Computed values

Calculations on La3Te4 (space group R-3m) with optB88-vdW yield a volume of the conventional unit cell (hexagonal axes) of 797.0 Å³, a number of atoms in the cell of 21 and a volume per atom of 37.95 Å³.
Calculations on Y2Si2O7 (YDS) (space group Fd-3m, No. 227) with r²SCAN yield a conventional cell volume of 888.7 Å³ and a number of formula units Z of 8.
Calculations on Cu2MgS3SeSi (space group Cm, No. 8) with r2SCAN+rVV10 yield a volume of the unit cell (Z = 2) of 306.4 Å³.
With SG4, we obtain for RhTa (space group P21/m, No. 11) a unit cell volume of 62.26 Å³, a number of atoms in the cell of 4 and a volume per atom of 15.57 Å³.
Calculations on Pt3Mn4 (space group R3) with HSE06 (remark: not the ground state) yield a unit-cell volume (hexagonal axes) of 338.4 Å³, a number of atoms in the cell of 21 and a volume per atom of 16.11 Å³.
With HISS, we obtain for AuSTe2 (space group Cm, No. 8) a unit cell volume of 221.4 Å³ and a number of formula units Z of 2.
With LDA, we obtain for half-Heusler titanium cobalt antimonide (space group F-43m, No. 216) a cell volume V of 191.2 Å³, a number of formula units Z of 4 and a volume per atom of 15.94 Å³.
Calculations on As4Ge2MnZn (space group Pmc21, No. 26) with r²SCAN yield a volume of the conventional unit cell of 367.0 Å³ and a number of atoms in the cell of 16.
With r2SCAN+D3(BJ)-ATM, we obtain for Na3AuO2 (space group P42/mnm) a volume of the unit cell of 418.8 Å³ and a number of formula units Z of 4.
With MACE-MPA-0 (machine-learned potential), we obtain for AgCoSi2 (space group Pmn21, No. 31) a unit cell volume of 113.0 Å³, a number of atoms in the cell of 8 and a volume per atom of 14.12 Å³.
With LDA, we obtain for AsPdSe (space group P213, No. 198) a volume of the conventional unit cell (Z = 4) of 220.2 Å³ and a volume per atom of 18.35 Å³.
With r²SCAN, we obtain for Ni3S2 (space group R32) a volume of the conventional unit cell (hexagonal axes) of 197.0 Å³ and a number of atoms in the cell of 15.
Calculations on InOSe2Y (space group P4/nmm, No. 129) with PBEsol yield a cell volume of 207.2 Å³ and a number of atoms in the cell of 10.
With r²SCAN, we obtain for C3V4 (space group Pm-3m, No. 221) a unit cell volume (7 atoms) of 69.16 Å³ and a volume per atom of 9.880 Å³.
With r²SCAN, we obtain for L21 Ag2InLa a unit cell volume of 373.4 Å³, a number of formula units Z of 4 and a volume per atom of 23.34 Å³.
With r2SCAN+rVV10, we obtain for CaCu (space group R-3m, No. 166) a unit cell volume (hexagonal axes) of 313.9 Å³, a number of atoms in the cell of 12 and a volume per atom of 26.16 Å³.
Calculations on MgNi2Pb (space group Fm-3m, No. 225) with r²SCAN yield a unit cell volume of 241.9 Å³ and a number of formula units Z of 4.
With BLYP, we obtain for B2 nickel monoaluminide (space group Pm-3m, No. 221) a unit cell volume of 24.96 Å³ and a number of atoms in the cell of 2.
Calculations on ordered ZnPbS0.5SeTe0.5 (space group Amm2, No. 38) with HSE06 yield a cell volume V of 487.6 Å³ and a number of atoms in the cell of 16.
With r2SCAN+rVV10, we obtain for Th2SiGe (space group Pmc21) a cell volume (8 atoms) of 199.0 Å³.
Calculations on CdGaPSe (space group R3m, No. 160) with PET-OMAD-S (machine-learned potential) yield a cell volume V (hexagonal axes, 12 atoms) of 283.9 Å³ and a volume per atom of 23.66 Å³.
With r²SCAN, we obtain for Sr3NdO4 (space group Pm-3m) a volume of the unit cell (Z = 1) of 133.3 Å³.
Calculations on IrRuSe6Ta (space group Pmn21, No. 31) with r²SCAN yield a volume of the unit cell of 813.2 Å³, a number of formula units Z of 4 and a volume per atom of 22.59 Å³.
Calculations on ordered Hf0.5Zr0.5O2 (space group P-4m2, No. 115) with SCAN yield a unit-cell volume (6 atoms) of 66.36 Å³.
Calculations on AsBi3Pd4Zr3 (space group I222, No. 23) with PET-OMAD-S (machine-learned potential) yield a volume of the unit cell (Z = 2) of 500.9 Å³ and a volume per atom of 22.77 Å³.
Calculations on Ti4RhAl3 (space group P1) with PBEsol yield a unit cell volume (8 atoms) of 124.5 Å³.
Calculations on AsCeNZn (space group R-3m, No. 166) with r²SCAN yield a unit cell volume (hexagonal axes, 24 atoms) of 436.8 Å³.
With PBE, we obtain for GePt2Si (space group Pmc21, No. 26) a unit cell volume of 130.7 Å³ and a number of formula units Z of 2.
With r²SCAN, we obtain for CaMgO4Pb (space group Imma, No. 74) a unit cell volume of 389.2 Å³, a number of atoms in the cell of 28 and a volume per atom of 13.90 Å³.
With revTPSS, we obtain for NbN (niobium mononitride) (space group Fm-3m, No. 225) a cell volume (8 atoms) of 87.73 Å³.
With PBEsol, we obtain for Ag2B (space group P63/mmc, No. 194) a unit cell volume (Z = 2) of 82.37 Å³.
With r2SCAN+rVV10, we obtain for ordered MgS0.25Se0.75 (space group Pmm2, No. 25) a unit-cell volume (8 atoms) of 200.8 Å³.